When LiPaPt$_{6}$ (space group No. 123) is calculated with DFT (r2SCAN), the field gradient Vzz (Li) is 0.01 ×10²¹ V/m². We ran r2SCAN+rVV10 on Rb2AgInAs2 (space group Ibam) and found that its field gradient Vzz (Rb) is -1.20 ×10²¹ V/m², its field gradient's asymmetry (Rb) is 0.62, its quadrupole coupling size (Rb) is 3.88 MHz, its highest NQR line (Rb) is 2.06 MHz, its field gradient Vzz (Ag) is 2.74 ×10²¹ V/m² and its field gradient's asymmetry (Ag) is 0.53. We ran r2SCAN+rVV10 on LiGeN (space group P63mc) and found that its field gradient Vzz (Li) is 0.063 ×10²¹ V/m², its field gradient's asymmetry (Li) is 0.00, its quadrupole coupling size (Li) is 0.061 MHz, its highest NQR line (Li) is 0.030 MHz, its field gradient Vzz (Ge) is -16.4 ×10²¹ V/m² and its field gradient's asymmetry (Ge) is 0.00. We ran DFT (r2SCAN) on Cs3Na(CO3)2 (space group P-3m1) and found that its field gradient Vzz (Na) is 0.72 ×10²¹ V/m², its field gradient's asymmetry (Na) is 0.00, its quadrupole coupling size (Na) is 1.81 MHz, its highest NQR line (Na) is 0.906 MHz, its field gradient Vzz (C) is 2.99 ×10²¹ V/m² and its field gradient's asymmetry (C) is 0.00.